Within HSE06 hybrid DFT, an yttrium self-interstitial (Y$_\text{i}$) in Y$_{3}$InO$_{6}$ (R$\bar{3}$) (remark: further charges may be stable) is found to have a (3+/+) defect level above the top of the valence band of 2.99 eV and a (3+/+) defect level below the bottom of the conduction band of 2.21 eV. Within HSE06 hybrid DFT, F on O's site in Sr2CaO3 (P-3m1) (site 2d at 1/3 2/3 0.85) is found to have a (+/0) defect level above the top of the valence band of 4.84 eV and a (+/0) defect level below the bottom of the conduction band of 0.03 eV. Within HSE06 hybrid DFT, Zr on La's site in LaYTe3 (Cmcm) is found to have a (+/0) defect level above the top of the valence band of 0.55 eV and a (+/0) defect level below the bottom of the conduction band of 0.02 eV. Within HSE06 hybrid DFT, Cl on O's site in ScTaO4 (Pnc2) (site 4c at 0.19 0.21 0.29) (remark: further charges may be stable) is found to have a (+/0) defect level above the top of the valence band of 4.82 eV and a (+/0) defect level below the bottom of the conduction band of 0.42 eV. An aluminum substitutional on beryllium (Al$_\text{Be}$) in alpha-beryllium chloride was studied in HSE06 hybrid DFT, where its (+/0) defect level above the top of the valence band equals 4.83 eV, its (+/0) defect level below the bottom of the conduction band equals 3.02 eV, its (0/−) defect level above the top of the valence band equals 5.46 eV, its (0/−) defect level below the bottom of the conduction band equals 2.39 eV, its (−/2−) defect level above the top of the valence band equals 7.04 eV and its (−/2−) defect level below the bottom of the conduction band equals 0.81 eV. A niobium substitutional on hafnium (Nb$_\text{Hf}$) in glassy La$_{0.1818}$Hf$_{0.1818}$O$_{0.6364}$ (avg. over sites) was studied in HSE06 hybrid DFT (remark: this method failed its lab check; a learned potential made the glass), where its (+/0) defect level above the top of the valence band equals 3.88 eV, its (+/0) defect level below the bottom of the conduction band equals 1.45 eV, its (0/−) defect level above the top of the valence band equals 4.52 eV and its (0/−) defect level below the bottom of the conduction band equals 0.81 eV. Within HSE06 hybrid DFT, a nickel substitutional on zinc (Ni$_\text{Zn}$) in Zn$_{2}$GaO$_{2}$N (Cmc2$_{1}$) (remark: further charges may be stable) is found to have a (+/0) defect level above the top of the valence band of 0.69 eV and a (+/0) defect level below the bottom of the conduction band of 1.95 eV. The molybdenum–zinc complex (Mo$_\text{In}$–Zn$_\text{In}$) in c-indium(III) oxide was studied in HSE06 hybrid DFT (remark: at or just beyond a band edge in HSE06), where its (+/0) defect level above the top of the valence band equals 2.76 eV and its (+/0) defect level below the bottom of the conduction band equals -0.16 eV. A lithium substitutional on cadmium (Li$_\text{Cd}$) in Cd$_{3}$(AsO$_{4}$)$_{2}$ (cadmium arsenate) (P2$_{1}$/c) (Wyckoff 4e, x = 0.36, y = 0.69, z = 0.63) was studied in HSE06 hybrid DFT, where its (+/0) defect level above the top of the valence band equals 0.52 eV, its (+/0) defect level below the bottom of the conduction band equals 2.99 eV, its (0/−) defect level above the top of the valence band equals 0.70 eV and its (0/−) defect level below the bottom of the conduction band equals 2.80 eV. Within r²SCAN with HSE06 band edges, a lithium substitutional on magnesium (Li$_\text{Mg}$) in Mg$_{2}$InSbN$_{4}$ (Pmn2$_{1}$) (remark: further charges may be stable) is found to have a (0/−) defect level above the top of the valence band of 0.87 eV and a (0/−) defect level below the bottom of the conduction band of 1.37 eV. The nitrogen–nitrogen complex (N$_\text{O}$–N$_\text{O}$) in cubic yttria was studied in HSE06 hybrid DFT, where its (3+/2+) defect level above the top of the valence band equals 1.65 eV, its (3+/2+) defect level below the bottom of the conduction band equals 4.01 eV, its (2+/+) defect level above the top of the valence band equals 3.04 eV, its (2+/+) defect level below the bottom of the conduction band equals 2.62 eV, its (+/2−) defect level above the top of the valence band equals 3.24 eV and its (+/2−) defect level below the bottom of the conduction band equals 2.42 eV. A nitrogen substitutional on tellurium (N$_\text{Te}$) in HgCd$_{7}$Te$_{8}$ (F$\bar{4}$3m) (Wyckoff 16e, x = 0.38, y = 0.38, z = 0.38) was studied in r²SCAN+rVV10 with HSE06 band edges, where its (0/−) defect level above the top of the valence band equals 0.06 eV and its (0/−) defect level below the bottom of the conduction band equals 1.22 eV. The lutetium–yttrium complex (Lu$_\text{Hf}$–Y$_\text{Hf}$) in monoclinic hafnia (P2$_{1}$/c) was studied in HSE06 hybrid DFT (remark: the host may rearrange around Lu_Hf–Y_Hf(+1)), where its (+/0) defect level above the top of the valence band equals 0.30 eV and its (+/0) defect level below the bottom of the conduction band equals 5.39 eV. An oxygen vacancy (V$_\text{O}$) in ZnSc$_{2}$O$_{4}$ (Fd$\bar{3}$m) was studied in DD-RSH-CAM (remark: further charges may be stable), where its (2+/+) defect level above the top of the valence band equals 4.04 eV, its (2+/+) defect level below the bottom of the conduction band equals 2.37 eV, its (+/0) defect level above the top of the valence band equals 4.32 eV and its (+/0) defect level below the bottom of the conduction band equals 2.09 eV. Interstitial hydrogen (H$_\text{i}$) in LaMg$_{2}$NbN$_{4}$ (Pmn2$_{1}$) was studied in r²SCAN with HSE06 band edges, where its (+/−) defect level above the top of the valence band equals 2.39 eV and its (+/−) defect level below the bottom of the conduction band equals 1.11 eV. An indium–phosphorus divacancy (V$_\text{In}$–V$_\text{P}$) in cubic indium phosphide (F$\bar{4}$3m) was studied in r2SCAN meta-GGA, where its (+/0) defect level above the top of the valence band equals 0.09 eV and its (0/2−) defect level above the top of the valence band equals 0.63 eV. Within HSE06 hybrid DFT, a fluorine substitutional on selenium (F$_\text{Se}$) in Zn$_{2}$SnSe$_{4}$ (I$\bar{4}$) (remark: further charges may be stable) is found to have a (+/−) defect level above the top of the valence band of 1.14 eV and a (+/−) defect level below the bottom of the conduction band of 0.63 eV. Zn on Mo's site in 2H-MoS2 (P63/mmc) was studied in r²SCAN+rVV10 with HSE06 band edges (remark: further charges may be stable), where its (0/−) defect level above the top of the valence band equals 0.37 eV, its (0/−) defect level below the bottom of the conduction band equals 1.11 eV and its (−/2−) defect level below the bottom of the conduction band equals 0.43 eV. A nitrogen substitutional on oxygen (N$_\text{O}$) in spinel magnesium orthogermanate was studied in HSE06 hybrid DFT, where its (+/0) defect level above the top of the valence band equals 1.63 eV, its (+/0) defect level below the bottom of the conduction band equals 3.59 eV, its (0/−) defect level above the top of the valence band equals 3.06 eV and its (0/−) defect level below the bottom of the conduction band equals 2.16 eV. An oxygen self-interstitial (O$_\text{i}$) in α-zinc pyrovanadate (C2/c) was studied in HSE06 hybrid DFT, where its (0/2−) defect level above the top of the valence band equals 2.95 eV and its (0/2−) defect level below the bottom of the conduction band equals 1.09 eV. A germanium substitutional on lanthanum (Ge$_\text{La}$) in glassy La$_{0.4}$O$_{0.6}$ (avg. over sites) was studied in HSE06 hybrid DFT (remark: this method failed its lab check; a learned potential made the glass), where its (+/0) defect level above the top of the valence band equals 4.04 eV, its (+/0) defect level below the bottom of the conduction band equals 0.71 eV, its (0/−) defect level above the top of the valence band equals 2.06 eV, its (0/−) defect level below the bottom of the conduction band equals 2.69 eV, its (+/−) defect level above the top of the valence band equals 3.05 eV and its (+/−) defect level below the bottom of the conduction band equals 1.70 eV. Within HSE06 hybrid DFT, the aluminum–tungsten complex (Al$_\text{Hf}$–W$_\text{Hf}$) in HfZrO$_{4}$ (HZO) (Pc) (ordered alloy structure) is found to have a (−/2−) defect level above the top of the valence band of 4.68 eV and a (−/2−) defect level below the bottom of the conduction band of 0.90 eV. Within HSE06 hybrid DFT, a chlorine vacancy (V$_\text{Cl}$) in Hg$_{2}$PBrCl (C2/m) is found to have a (+/−) defect level above the top of the valence band of 1.87 eV and a (+/−) defect level below the bottom of the conduction band of 0.26 eV. B vacancy in Pb2B2O5 (P1) (site 1a at 0.49 0.86 0.39) was studied in HSE06 hybrid DFT, where its (2+/+) defect level above the top of the valence band equals 0.50 eV, its (2+/+) defect level below the bottom of the conduction band equals 3.26 eV, its (+/−) defect level above the top of the valence band equals 1.51 eV, its (+/−) defect level below the bottom of the conduction band equals 2.25 eV, its (−/3−) defect level above the top of the valence band equals 1.70 eV and its (−/3−) defect level below the bottom of the conduction band equals 2.07 eV. A molybdenum vacancy (V$_\text{Mo}$) in rocksaline MgMoN$_{2}$ was studied in HSE06 hybrid DFT (remark: further charges may be stable), where its (−/2−) defect level above the top of the valence band equals 0.35 eV, its (−/2−) defect level below the bottom of the conduction band equals 0.89 eV, its (2−/3−) defect level above the top of the valence band equals 0.88 eV and its (2−/3−) defect level below the bottom of the conduction band equals 0.36 eV. Within HSE06 hybrid DFT, a beryllium antisite on the aluminum site (Be$_\text{Al}$) in La$_{3}$BeAlS$_{7}$ (P6$_{3}$) is found to have a (+/−) defect level above the top of the valence band of 0.30 eV and a (+/−) defect level below the bottom of the conduction band of 2.71 eV. Within DD-RSH-CAM, a selenium vacancy (V$_\text{Se}$) in stannite CuZn$_{2}$GaSe$_{4}$ (I$\bar{4}$2m) (remark: further charges may be stable) is found to have a (2+/0) defect level above the top of the valence band of 1.00 eV, a (2+/0) defect level below the bottom of the conduction band of 1.43 eV, a (0/2−) defect level above the top of the valence band of 2.40 eV and a (0/2−) defect level below the bottom of the conduction band of 0.03 eV. A phosphorus self-interstitial (P$_\text{i}$) in In$_{4}$As$_{3}$P (P$\bar{4}$3m) was studied in r²SCAN+rVV10 with HSE06 band edges, where its (+/0) defect level above the top of the valence band equals 0.60 eV and its (+/0) defect level below the bottom of the conduction band equals 0.05 eV. An indium self-interstitial (In$_\text{i}$) in In$_{4}$Sn$_{3}$O$_{12}$ (P1) was studied in r²SCAN with HSE06 band edges (remark: further charges may be stable), where its (3+/2+) defect level above the top of the valence band equals 2.67 eV, its (3+/2+) defect level below the bottom of the conduction band equals 0.08 eV, its (2+/+) defect level above the top of the valence band equals 2.71 eV, its (2+/+) defect level below the bottom of the conduction band equals 0.04 eV, its (+/0) defect level above the top of the valence band equals 2.74 eV and its (+/0) defect level below the bottom of the conduction band equals 0.01 eV. Pr on Ce's site in CeSiO4 (I41/amd) was studied in HSE06 hybrid DFT (remark: further charges may be stable; 4f levels left out), where its (+/0) defect level above the top of the valence band equals 0.30 eV, its (+/0) defect level below the bottom of the conduction band equals 2.88 eV, its (0/−) defect level above the top of the valence band equals 0.30 eV and its (0/−) defect level below the bottom of the conduction band equals 2.87 eV. Nb on Ti's site in RbTiO(PO4) (Pna21) (site 4a at 0.13 0.5 0.57) was studied in HSE06 hybrid DFT, where its (+/0) defect level above the top of the valence band equals 3.99 eV and its (+/0) defect level below the bottom of the conduction band equals 0.80 eV. Within DD-RSH-CAM, O vacancy in BaSrTi2O6 (I4mm) (site 4b at 0 0.5 0.01) (remark: further charges may be stable; By its imaginary polar vibration the perfect crystal would distort at 0 K, and these numbers are for the undistorted form) is found to have a (2+/+) defect level above the top of the valence band of 3.56 eV.